Computed values

La2CoRhSi4 in Amm2 | DFT (r2SCAN) | E_hull 21 meV atom⁻¹ | cohesion energy 5.43 eV atom⁻¹ | DOS at the Fermi level 0.49 per eV per atom | unrenormalised electronic heat capacity coefficient 9.28 mJ/(mol K²) | crystallographic density Dx 6.16 g/cm^3
Co6Si2B in P-62m | DFT (r2SCAN) | E_hull 44 meV atom⁻¹ | cohesion energy 5.11 eV atom⁻¹ | DOS at the Fermi level 0.49 per eV per atom | unrenormalised electronic heat capacity coefficient 10.53 mJ/(mol K²) | crystallographic density Dx 7.73 g/cm^3
Zr2FeIr in Fm-3m | DFT (r2SCAN) | E_hull 59 meV atom⁻¹ | cohesion energy 6.34 eV atom⁻¹ | DOS at the Fermi level 0.44 per eV per atom | unrenormalised electronic heat capacity coefficient 4.20 mJ/(mol K²) | crystallographic density Dx 10.36 g/cm^3 | formation energy E_f calculated with spin–orbit coupling (SOC) -0.551 eV atom⁻¹
Cu3Pd3S8 in R-3m | DFT (r2SCAN) | E_hull 54 meV atom⁻¹ | cohesion energy 3.69 eV atom⁻¹ | DOS at the Fermi level 0.42 per eV per atom | unrenormalised electronic heat capacity coefficient 13.7 mJ/(mol K²) | crystallographic density Dx 5.26 g/cm^3
SnSbP in C2/m | r²SCAN+rVV10 | E_hull 89 meV atom⁻¹ | cohesion energy 3.22 eV atom⁻¹ | DOS at the Fermi level 0.25 per eV per atom | unrenormalised electronic heat capacity coefficient 1.77 mJ/(mol K²) | crystallographic density Dx 5.81 g/cm^3 | formation energy E_f calculated with spin–orbit coupling (SOC) 0.050 eV atom⁻¹
Mg4Au5In in P4/mmm | DFT (r2SCAN) | E_hull 23 meV atom⁻¹ | cohesion energy 3.16 eV atom⁻¹ | DOS at the Fermi level 0.27 per eV per atom | unrenormalised electronic heat capacity coefficient 6.3 mJ/(mol K²) | crystallographic density Dx 11.02 g/cm^3 | formation energy E_f calculated with spin–orbit coupling (SOC) -0.526 eV atom⁻¹
Co5PtSe12 in C2/m | r²SCAN+rVV10 | E_hull 68 meV atom⁻¹ | cohesion energy 3.84 eV atom⁻¹ | DOS at the Fermi level 0.56 per eV per atom | unrenormalised electronic heat capacity coefficient 23.8 mJ/(mol K²) | crystallographic density Dx 7.09 g/cm^3 | formation energy E_f calculated with spin–orbit coupling (SOC) -0.310 eV atom⁻¹
CuSbTe in Pnma | r²SCAN+rVV10 | E_hull 20 meV atom⁻¹ | cohesion energy 3.20 eV atom⁻¹ | DOS at the Fermi level 0.03 per eV per atom | unrenormalised electronic heat capacity coefficient 0.24 mJ/(mol K²) | crystallographic density Dx 6.20 g/cm^3 | formation energy E_f calculated with spin–orbit coupling (SOC) -0.048 eV atom⁻¹
Sc2Mn4Ga3C3 in C2/c | DFT (r2SCAN) | E_hull 0.0 meV atom⁻¹ | cohesion energy 4.77 eV atom⁻¹ | DOS at the Fermi level 0.33 per eV per atom | unrenormalised electronic heat capacity coefficient 9.2 mJ/(mol K²) | crystallographic density Dx 6.17 g/cm^3
ZrMnPt2 in I4/mmm | DFT (r2SCAN) | E_hull 74 meV atom⁻¹ | cohesion energy 5.98 eV atom⁻¹ | DOS at the Fermi level 0.26 per eV per atom | unrenormalised electronic heat capacity coefficient 2.44 mJ/(mol K²) | crystallographic density Dx 13.48 g/cm^3 | formation energy E_f calculated with spin–orbit coupling (SOC) -0.891 eV atom⁻¹
CaLa2RuC4 in C2/m | DFT (r2SCAN) | E_hull 76 meV atom⁻¹ | cohesion energy 6.10 eV atom⁻¹ | DOS at the Fermi level 0.38 per eV per atom | unrenormalised electronic heat capacity coefficient 7.20 mJ/(mol K²) | crystallographic density Dx 5.72 g/cm^3
AsIF3 in Pc | r²SCAN+rVV10 | E_hull 45 meV atom⁻¹ | cohesion energy 3.23 eV atom⁻¹ | DOS at the Fermi level 0.09 per eV per atom | unrenormalised electronic heat capacity coefficient 1.10 mJ/(mol K²) | crystallographic density Dx 4.06 g/cm^3 | formation energy E_f calculated with spin–orbit coupling (SOC) -1.792 eV atom⁻¹